Fe6MnPdB4 in Amm2 by BEEF-vdW => unit cell volume (24 atoms) 229.9 Å³
B3As2Sb in P3m1 by PET-OMat-S (machine-learned potential) => unit cell volume 92.81 Å³, number of atoms in the cell 6
ScBN2 in P4/mmm by PET-MAD-S 1.6 (machine-learned potential) => unit cell volume (4 atoms) 37.47 Å³
ZrTi3O8 in Pm by PET-OMat-S (machine-learned potential) => unit cell volume 216.9 Å³, number of atoms in the cell 12, volume per atom 18.08 Å³
alpha-UCdO4 by MACE-MPA-0+D3(BJ) (machine-learned potential) => unit cell volume (hexagonal axes, 18 atoms) 230.8 Å³, volume per atom 12.82 Å³
Lu2SiSe in R-3m by PBEsol => unit cell volume (hexagonal axes, 12 atoms) 264.6 Å³
Ti2Ta4N3 in Cm by PBEsol => unit cell volume 228.3 Å³, number of atoms in the cell 18
YTc2Si2B in P4/mmm by r2SCAN => unit cell volume (Z = 1) 91.14 Å³, volume per atom 15.19 Å³
Ba2H2BrCl3 in Pm by r2SCAN => unit cell volume 208.9 Å³, number of formula units Z 1, volume per atom 26.11 Å³
rock salt scandium(III) nitride in Fm-3m by PBE => unit cell volume (Z = 4) 92.23 Å³
KTmS2 in R-3m by r2SCAN => unit cell volume (hexagonal axes, Z = 3) 299.9 Å³
ZrTi3Si4 in Cmc21 by MACE-MPA-0 (machine-learned potential) => unit cell volume 498.8 Å³, number of formula units Z 4
InGa4As5 in R3m by MACE-MPA-0 (machine-learned potential) => unit cell volume (hexagonal axes) 745.9 Å³, number of atoms in the cell 30, volume per atom 24.86 Å³
Y5AuTe4 in I4/m by r2SCAN+rVV10 => unit cell volume 571.2 Å³, number of atoms in the cell 20
W2Nb2Se7Te in P3m1 by PBE+D3(BJ) => unit cell volume 250.7 Å³, number of atoms in the cell 12, volume per atom 20.89 Å³
rock-salt CaO in Fm-3m by r2SCAN+D3 => unit cell volume (8 atoms) 108.8 Å³
YSc2Ga2N5 in I4/mmm by SevenNet-0 (machine-learned potential) => unit cell volume 233.6 Å³, number of atoms in the cell 20, volume per atom 11.68 Å³
Fe3O4 (ferrosoferric oxide) in F-43m by PET-OMat-S (machine-learned potential) => unit cell volume (Z = 8) 629.1 Å³
Na2S3 (disodium trisulfide) in Fdd2 by HSE06 => unit cell volume (40 atoms) 1074 Å³, volume per atom 26.85 Å³
bcc columbium by PBE => unit cell volume (2 atoms) 36.10 Å³
YThTe4I in Pmm2 by r2SCAN+rVV10 => unit cell volume 273.5 Å³, number of formula units Z 1, volume per atom 39.07 Å³
Y3Mg3NiPt2 in P-62m by r2SCAN => unit cell volume (Z = 1) 187.5 Å³
NiBe4Al in F-43m by r2SCAN => unit cell volume (Z = 4) 216.0 Å³
MgAl2O4 in P2/c by r2SCAN => unit cell volume (Z = 2) 132.6 Å³